Computed values

- Ba3CeU2O9 in #156: r²SCAN+U M_tot per f.u. 2.00 μ_B
- KAl(SO4)2 in #147: r²SCAN M_tot per f.u. 0.00 μ_B